Formula & Symmetry & Theory & Result \\
\hline
Ba2Ta6O15(SeO3)2 & No. 12 & r²SCAN & C44 35.6 GPa; C55 64.1 GPa; C66 72.5 GPa; C15 -10.0 GPa; C25 8.2 GPa; C35 2.9 GPa \\
Ga6As5Sb & Pm & HSE & lattice constant a 7.057 Å; unit cell dimension b 4.073 Å; c 9.977 Å \\
Ag2Al2Te3S & C2 & r2SCAN+rVV10 & Ag-site V_zz 3.95 ×10²¹ V/m²; η of the EFG at Ag 0.57; Al-site V_zz -0.43 ×10²¹ V/m²; η of the EFG at Al 0.25; magnitude of e²qQ/h at the Al site 1.51 MHz; max. NQR freq. (Al) 0.447 MHz \\
C24H24CoN6O4 & No. 2 & r2SCAN+rVV10 & NN H–C separation 1.08 Å; NN C–O separation 1.26 Å; NN N–C separation 1.32 Å; distance between nearest carbon atoms 1.38 Å; NN Co–O separation 2.08 Å \\
Li2BaIrCl8 & No. 2 & r2SCAN+rVV10 & energy above the convex hull 61 meV/atom; cohesive energy 3.66 eV per atom; mass density 3.61 g/cm3; ΔE_f with SOC -1.705 eV per atom \\
Sr6AsP2I3 & No. 12 & r2SCAN+rVV10 & As-site V_zz 3.59 ×10²¹ V/m²; η of the EFG at As 0.01; magnitude of e²qQ/h at the As site 27.0 MHz; max. NQR freq. (As) 13.5 MHz; P-site V_zz 1.51 ×10²¹ V/m²; η of the EFG at P 0.00 \\
Fe9O10 & No. 2 & HSE & heat of formation -1.57 eV per atom \\
Fe6Si & R-3m & r²SCAN & unscreened intraband plasma energy 5.43 eV; smallest eigenvalue of the unscreened plasma frequency tensor 4.72 eV; ħω of the lowest plasmon 17.84 eV; localised surface plasmon Q factor (−ε_1/ε_2) for 633 nm light 0.17; solar absorptance α_s (opaque) 38 %; visible light transmittance of a 10 nm film 26 % \\